Simulation summary

optB88-vdW predicts that lanthanum nickel carbide in Amm2 has a unit-cell volume of 112.0 Å³, a number of formula units Z of 2 and a volume per atom of 14.00 Å³.
HISS gives BaInZnGa2 in F222 a volume of the conventional unit cell (Z = 4) of 473.1 Å³.
PBE+D3(BJ) gives Sn2GeSe6 in C2/m a conventional cell volume (18 atoms) of 442.9 Å³ and a volume per atom of 24.61 Å³.
hybrid DFT (HSE06) gives GdOF in P4/nmm a volume of the conventional unit cell of 73.71 Å³ and a number of formula units Z of 2.
r2SCAN+D3(BJ) predicts that β-indium monoselenide in P6_3/mmc has a cell volume (8 atoms) of 237.5 Å³.
DFT (r2SCAN) predicts that VCoSi in F-43m has a conventional cell volume of 155.8 Å³ and a number of formula units Z of 4.
rev-vdW-DF2 predicts that SnTeSe in P3m1 has a volume of the unit cell of 341.0 Å³, a number of atoms in the cell of 12 and a volume per atom of 28.42 Å³.
vdW-DF3-opt2 predicts that Zr3TaPt2Ge4 in Cm has a unit cell volume of 350.3 Å³ and a number of formula units Z of 2.
DFT (r2SCAN) gives AgSe2 in Pnnm a unit cell volume (6 atoms) of 141.2 Å³.
DFT (r2SCAN) predicts that ZnGaSn2 in P4/mmm has a unit cell volume of 88.08 Å³ and a number of atoms in the cell of 4.
r2SCAN+rVV10 gives C3H5N5O in P2_1/c a volume of the conventional unit cell (Z = 4) of 503.4 Å³ and a volume per atom of 8.990 Å³.
DFT (r2SCAN) predicts that CaCo2Si2 in P4/nmm has a cell volume V of 145.9 Å³ and a number of formula units Z of 2.
DFT (r2SCAN) predicts that Ta3CaN in Cmcm has a unit cell volume of 341.6 Å³ and a number of atoms in the cell of 20.
DFT (r2SCAN) predicts that SnPb3S8 in P422 has a unit cell volume (Z = 1) of 282.3 Å³ and a volume per atom of 23.53 Å³.
DFT (PBE) predicts that CdCuO2 in R3m has a unit cell volume (hexagonal axes, 12 atoms) of 170.7 Å³.
DFT (PBEsol) predicts that GaBAs2 in P-4m2 has a volume of the conventional unit cell (Z = 1) of 71.33 Å³.
DFT (r2SCAN) gives BaHg2F6 in I4/mmm a unit cell volume of 286.4 Å³, a number of formula units Z of 2 and a volume per atom of 15.91 Å³.
DFT (LDA) gives boron nitride in P-6m2 a cell volume of 34.60 Å³ and a number of atoms in the cell of 4.
DFT (PBE) gives low-temperature argyrodite Ag8SnSe6 (remark: it relaxed far from the starting structure) a unit cell volume of 721.5 Å³ and a number of formula units Z of 2.
PET-OMat-S (machine-learned potential) gives ordered Zr0.5Ti0.5PdSi2 in Pm a cell volume V (8 atoms) of 125.7 Å³.
DFT (PBE) gives SrMg2CaH8 in P-3m1 a volume of the conventional unit cell of 200.0 Å³ and a number of formula units Z of 1.
vdW-DF3-opt1 predicts that Sc2Rh6B in Fm-3m has a conventional cell volume (36 atoms) of 501.3 Å³.
B1WC predicts that Rb4HCl2Br in P2/m has a conventional cell volume of 281.3 Å³ and a number of atoms in the cell of 8.
DFT (PBEsol) predicts that NbW3 in Pm-3m has a unit cell volume of 65.96 Å³ and a number of atoms in the cell of 4.
PET-OMat-S (machine-learned potential) predicts that Pd5Ag in Cmmm has a unit-cell volume (12 atoms) of 188.2 Å³ and a volume per atom of 15.68 Å³.
DFT (r2SCAN) predicts that Ti2V6C4AsP3 in Cm has a volume of the conventional unit cell of 369.8 Å³ and a number of formula units Z of 2.
WC gives Heusler Ni2MnSb in Fm-3m a unit cell volume (16 atoms) of 213.5 Å³.
MS0 gives SrScPt2Zn in F222 a unit cell volume of 422.2 Å³ and a number of atoms in the cell of 20.
rev-vdW-DF2 predicts that PbTe3S in Cm has a unit cell volume (20 atoms) of 633.7 Å³.
rev-vdW-DF2 predicts that Ge2Te3 in P-31m has a cell volume of 295.2 Å³ and a number of atoms in the cell of 10.
DFT (r2SCAN) predicts that La3Mg2Nb3O14 in P1 has a volume of the unit cell (22 atoms) of 290.4 Å³.
rVV10 predicts that ordered WS0.75Te1.25 in P3m1 has a conventional cell volume of 278.5 Å³, a number of atoms in the cell of 12 and a volume per atom of 23.21 Å³.